Simulation summary

HSE06 hybrid DFT predicts that CsAgZnSe2 [Cmme, #67] has a calculated least direct gap of 2.88 eV and a calculated band gap with spin-orbit coupling of 2.81 eV.
r2SCAN meta-GGA predicts that CrNiRuGa [F-43m, #216] has a reflectance (450 nm) of 52 %, a reflectance (550 nm) of 58 %, a reflectance (633 nm) of 53 % and a reflectance (650 nm) of 53 %.